Calculated properties

[r²SCAN shifted to the HSE06 gap] Ba2RhPaO6 (space group Fm-3m, No. 225): refractive index in the long-wavelength limit = 2.22, optical dielectric constant = 4.91, refractive index at a wavelength of 589 nm = 2.28, reciprocal dispersive power = 25, photon energy at which the direct absorption coefficient reaches 1 μm⁻¹ = 3.92 eV, calculated E_onset − E_g = 0.12 eV